Computed values

WS2 (space group P-6m2) by r2SCAN+rVV10 -> energy offset between the first and second valence bands 2.02 eV
Ni<sub>9</sub>O<sub>10</sub> (space group #2) by r2SCAN+U shifted to the HSE06 gap -> long-wavelength index of refraction 2.44, ion-clamped dielectric constant 5.95, refractive index n (λ = 589 nm) 2.93, long-wavelength refractive-index anisotropy 0.287, optical anisotropy Δn (589 nm) 0.812, photon energy at which the direct absorption coefficient reaches 1 μm⁻¹ 2.00 eV
Sc<sub>2</sub>SrO<sub>4</sub> (space group #62), La<sub>Sr</sub> defect, at the chemical potential limit most favorable to the defect by r2SCAN with HSE06 band edges (remark: further charges may be stable) -> ΔH<sub>f</sub> (E<sub>F</sub> = E<sub>VBM</sub> + E<sub>g</sub>/2) -1.49 eV
MnFeNiSn (space group F-43m) by DFT-r2SCAN -> first-neighbor distance r(Fe–Sn) 2.61 Å, first-neighbor distance r(Mn–Fe) 2.61 Å, first-neighbor distance r(Mn–Ni) 2.61 Å
ScYSrTe<sub>4</sub> (space group #10) by HSE06 + spin-orbit coupling -> undoped Seebeck coefficient at 600 K in the density-of-states scattering model 385 uV/K, undoped Seebeck coefficient at 900 K in the density-of-states scattering model 250 uV/K
Tc<sub>2</sub>SrK<sub>2</sub>O<sub>5</sub>F<sub>2</sub> (space group #139), double counting: following, kelvin: 600 by r2SCAN+DMFT at 600 K, paramagnetic -> largest long-time local moment (z component, paramagnetic DMFT) 2.49 Bohr magnetons, highest DMFT-calculated instantaneous local moment along the quantization axis 2.73 Bohr magnetons
NaSbCl2F4 (space group P4_2/m) by r2SCAN shifted to the HSE06 gap -> refractive index perpendicular to the c axis at 589 nm 1.56, refractive index along the c axis at 589 nm 1.49
Ga<sub>2</sub>Cu<sub>2</sub>Sr<sub>3</sub> (space group #57) by DFT-r2SCAN -> saturation magnetic polarisation J<sub>s</sub> 0.012 T, spin polarization at the Fermi level 6 %
AlAu<sub>2</sub> (space group #36) by DFT-r2SCAN -> computed E<sub>g</sub>^SOC 0.00 eV; vs experiment: AlAu2 (phase not stated): band gap = 0 eV (metallic, no gap)
Sn2SiGe2 (space group Cm) by DFT-PBEsol -> computed band gap 0.00 eV
K4SiO4 (space group P21/c), holes by r2SCAN + spin-orbit coupling (remark: The holes are so heavy that they may hop rather than move in bands, which the calculation assumes) -> max. power factor/τ (T = 300 K) 3.9 ×10¹⁰ W/(m K² s), max. power factor/τ (T = 600 K) 3.2 ×10¹⁰ W/(m K² s), max. power factor/τ (T = 900 K) 2.6 ×10¹⁰ W/(m K² s)
Al<sub>8</sub>Zn<sub>3</sub>Y<sub>3</sub> (space group #71) by DFT-r2SCAN -> avg. Bader charge (Y) 1.50 e, avg. Bader charge (Zn) -0.99 e, avg. Bader charge (Al) -0.19 e
CuScZrS4 (space group Imma), (001) surface, ending in half a plane of Cu over Sc2S4 by DFT-r2SCAN -> workfunction 5.18 eV
V<sub>2</sub>BaK<sub>4</sub>S<sub>8</sub> (space group #72) by r2SCAN+rVV10 -> mass-specific isochoric heat capacity at 298 K 0.521 J/g·K
TlCu2MnCl8 (space group P-1) by r2SCAN+U+rVV10 -> density of states effective mass for electrons 5.1 m_e, conduction band effective density of states N<sub>c</sub> at 300 K 2.9e+20 cm⁻³, separation between the lowest conduction band and the next one of the same spin 0.08 eV, m<sub>h</sub> 2.9 m_e, m<sub>h</sub>* (DOS) 3.7 m_e, effective density of states at the valence band edge at 300 K 1.8e+20 cm⁻³
V<sub>3</sub>O<sub>10</sub>As (space group #115) by r2SCAN+rVV10 shifted to the HSE06 gap -> refractive index perpendicular to the c axis at 589 nm 2.36, refractive index along the c axis at 589 nm 2.18